Computed values

| Crystal | Symmetry | Theory | Result |
|---|---|---|---|
| C9H16N2O3 | P-1 | r2SCAN+rVV10 | mean atoms-in-molecules (AIM) charge on C 0.55 e; mean atoms-in-molecules (AIM) charge on H 0.08 e; mean atoms-in-molecules (AIM) charge on O -1.22 e; mean atoms-in-molecules (AIM) charge on N -1.29 e |
| Gd3Sb5O12 | I-43m | r2SCAN meta-GGA | mean atoms-in-molecules (AIM) charge on Gd 2.21 e; mean atoms-in-molecules (AIM) charge on Sb 1.90 e; mean atoms-in-molecules (AIM) charge on O -1.34 e |
| kalsilite (KAlSiO4) | P63, no. 173 | r2SCAN meta-GGA | mean atoms-in-molecules (AIM) charge on K 0.88 e; mean atoms-in-molecules (AIM) charge on Al 2.58 e; mean atoms-in-molecules (AIM) charge on Si 3.34 e; mean atoms-in-molecules (AIM) charge on O -1.70 e |
| intermetallic LaPtAl11 | C2/m, no. 12 | r2SCAN meta-GGA | mean atoms-in-molecules (AIM) charge on La 1.28 e; mean atoms-in-molecules (AIM) charge on Pt -4.01 e; mean atoms-in-molecules (AIM) charge on Al 0.25 e |
| C16H6Cl14Si2 | P-1, no. 2 | r2SCAN+rVV10 | mean atoms-in-molecules (AIM) charge on Si 2.95 e; mean atoms-in-molecules (AIM) charge on C -0.01 e; mean atoms-in-molecules (AIM) charge on H 0.06 e; mean atoms-in-molecules (AIM) charge on Cl -0.43 e |
| Cs3Na3PbBr8 | R-3m | r2SCAN+rVV10 | mean atoms-in-molecules (AIM) charge on Cs 0.83 e; mean atoms-in-molecules (AIM) charge on Na 0.88 e; mean atoms-in-molecules (AIM) charge on Pb 1.17 e; mean atoms-in-molecules (AIM) charge on Br -0.79 e |
| K3(S2O7)(HSO4) | P21/c, no. 14 | r2SCAN meta-GGA | mean atoms-in-molecules (AIM) charge on K 0.91 e; mean atoms-in-molecules (AIM) charge on H 0.68 e; mean atoms-in-molecules (AIM) charge on S 3.99 e; mean atoms-in-molecules (AIM) charge on O -1.40 e |
| LaCoGeSi | P21/m, no. 11 | r2SCAN meta-GGA | mean atoms-in-molecules (AIM) charge on La 1.46 e; mean atoms-in-molecules (AIM) charge on Co -0.53 e; mean atoms-in-molecules (AIM) charge on Ge -0.80 e; mean atoms-in-molecules (AIM) charge on Si -0.13 e |
| lithium actinium rhodium hydride Li2AcRhH8 | P-3m1, no. 164 | r2SCAN meta-GGA | mean atoms-in-molecules (AIM) charge on Li 0.89 e; mean atoms-in-molecules (AIM) charge on Ac 2.10 e; mean atoms-in-molecules (AIM) charge on Rh -0.07 e; mean atoms-in-molecules (AIM) charge on H -0.48 e |
| Zr3TaC2N2 | R-3m, no. 166 | r2SCAN meta-GGA | mean atoms-in-molecules (AIM) charge on Zr 2.01 e; mean atoms-in-molecules (AIM) charge on Ta 1.99 e; mean atoms-in-molecules (AIM) charge on C -2.06 e; mean atoms-in-molecules (AIM) charge on N -1.94 e |
| intermetallic Pd6GaAl5 | Immm, no. 71 | r2SCAN meta-GGA | mean atoms-in-molecules (AIM) charge on Pd -1.60 e; mean atoms-in-molecules (AIM) charge on Ga 0.49 e; mean atoms-in-molecules (AIM) charge on Al 1.82 e |
| manganese iron germanide Mn2Fe3Ge | I41/amd, no. 141 | r2SCAN meta-GGA | mean atoms-in-molecules (AIM) charge on Mn 0.31 e; mean atoms-in-molecules (AIM) charge on Fe -0.03 e; mean atoms-in-molecules (AIM) charge on Ge -0.52 e |
| Rb5AuP2 | P63/mmc | r2SCAN+rVV10 | mean atoms-in-molecules (AIM) charge on Rb 0.71 e; mean atoms-in-molecules (AIM) charge on Au -0.71 e; mean atoms-in-molecules (AIM) charge on P -1.42 e |
| intermetallic V4W5Mo4 | C2/m, no. 12 | r2SCAN meta-GGA | mean atoms-in-molecules (AIM) charge on V 0.62 e; mean atoms-in-molecules (AIM) charge on W -0.34 e; mean atoms-in-molecules (AIM) charge on Mo -0.20 e |
| Ba2ZnTeO6 | Fm-3m, no. 225 | r2SCAN meta-GGA | mean atoms-in-molecules (AIM) charge on Ba 1.60 e; mean atoms-in-molecules (AIM) charge on Zn 1.44 e; mean atoms-in-molecules (AIM) charge on Te 3.36 e; mean atoms-in-molecules (AIM) charge on O -1.33 e |
| intermetallic LaNi2Cu | R-3m, no. 166 | r2SCAN meta-GGA | mean atoms-in-molecules (AIM) charge on La 1.24 e; mean atoms-in-molecules (AIM) charge on Ni -0.47 e; mean atoms-in-molecules (AIM) charge on Cu -0.30 e |